Simulation summary

Task: estimate the DFT (r2SCAN) result for AgZnGa6 (#123) (on the lattice of MgZnGa6).
Answer: average distance from each atom to its closest neighbor 2.850 Å and ⟨d_NN⟩ (Ag site, 12-fold coordination) 2.919 Å

Task: estimate the hybrid DFT (HSE06) result for CaMgS2 (#123) (+3.6% biaxial strain in the (001) plane, other dimensions held).
Answer: average distance from each atom to its closest neighbor 2.737 Å, shortest bond length from S to its first coordination sphere 2.737 Å and distance from sulfur to the furthest atom in its first coordination sphere 2.837 Å

Task: estimate the DFT (r2SCAN) result for Sr2AgTl (#11) (on the lattice of Sr2AgAl).
Answer: average distance from each atom to its closest neighbor 3.052 Å and ⟨d_NN⟩ (Tl site, 2-fold coordination) 2.840 Å

Task: estimate the DFT (r2SCAN) result for GaAlAsSb (Pmm2) (-1.5% biaxial strain in the (001) plane, other dimensions held).
Answer: average distance from each atom to its closest neighbor 2.503 Å, shortest bond length from Ga to its first coordination sphere 2.481 Å and distance from gallium to the furthest atom in its first coordination sphere 2.596 Å

Task: estimate the DFT (r2SCAN) result for the (010) Y7Pd2S2 surface (#44) (7.4 Å film).
Answer: average distance from each atom to its closest neighbor 2.754 Å, slab thickness between the outermost nuclei 6.244 Å and minimum atomic pair distance r_min 2.689 Å

Q: What does DFT (r2SCAN) give for the (10-10) La2Pd3Zn6 surface (#189) (6.6 Å film)?
A: The average distance from each atom to its closest neighbor is 2.639 Å, the slab thickness between the outermost nuclei is 5.077 Å and the minimum atomic pair distance r_min is 2.501 Å.

Q: What does DFT (r2SCAN) give for CdIn2S4 (I-42m) (+3% shear strain between [001] and [100])?
A: The average distance from each atom to its closest neighbor is 2.490 Å, the shortest bond length from In to its first coordination sphere is 2.481 Å and the distance from indium to the furthest atom in its first coordination sphere is 2.484 Å.

Q: What does r²SCAN+rVV10 give for HfMoSe3Te (#156) (on the lattice of TiMoSe3Te)?
A: The average distance from each atom to its closest neighbor is 2.615 Å and the ⟨d_NN⟩ (Hf site, 6-fold coordination) is 2.630 Å.

Task: estimate the DFT (r2SCAN) result for the (11-20) Ti3VC2Sb2 surface (#156) (4.8 Å film).
Answer: average distance from each atom to its closest neighbor 2.198 Å, slab thickness between the outermost nuclei 4.073 Å and minimum atomic pair distance r_min 1.944 Å

Q: What does DFT (r2SCAN) give for ZrAu5Sb (P4/mmm) (on the lattice of ZrPt5Sb)?
A: The average distance from each atom to its closest neighbor is 2.755 Å and the avg. 1NN shell distance (Au site) is 2.821 Å.

Task: estimate the DFT (r2SCAN) result for Ti2Se (#194) (on the lattice of Ti2S).
Answer: average distance from each atom to its closest neighbor 2.515 Å and ⟨d_NN⟩ (Se site, 6-fold coordination) 2.515 Å

Q: What does DFT-PBEsol give for anti-ThCr2Si2-type Gd2BiO2 (+4.5% shear strain between [100] and [001])?
A: The average distance from each atom to its closest neighbor is 2.482 Å, the shortest bond length from Bi to its first coordination sphere is 3.457 Å and the distance from bismuth to the furthest atom in its first coordination sphere is 3.966 Å.